First-principles data

- tetragonal Ba2Sm2Fe4O11 [P4/mmm]: DFT-r2SCAN (remark: 4f moments left out) magnetization M 0.00 μB/atom
- monoclinic NiCo(PO4)2 [P21/m]: r2SCAN+U magnetization M 0.00 μB/atom
- Hf3N [P21/m]: DFT-r2SCAN magnetization M 0.00 μB/atom
- hexagonal SrIr3B2 [P6/mmm]: DFT-r2SCAN magnetization M 0.00 μB/atom
- rhombohedral Rh4Zn3Sn [R-3m]: DFT-r2SCAN magnetization M 0.00 μB/atom
- HgAs2S4 [C2]: r2SCANh magnetization M 0.00 μB/atom
- TiNi7 [P-6m2]: AM05 magnetization M 0.13 μB/atom
- hexagonal PuVSi3 [P63/mmc]: DFT-r2SCAN magnetization M 0.00 μB/atom
- monoclinic KCoHfSe3 [P21/m]: DFT-r2SCAN magnetization M 0.00 μB/atom
- orthorhombic Rb3TaTe4 [Pnma]: r2SCAN+rVV10 magnetization M 0.00 μB/atom
- orthorhombic RbSrPdF6 [Imma]: DFT-r2SCAN magnetization M 0.00 μB/atom
- trigonal Mg5MnSb4 [P3m1]: r2SCAN+rVV10 magnetization M 0.00 μB/atom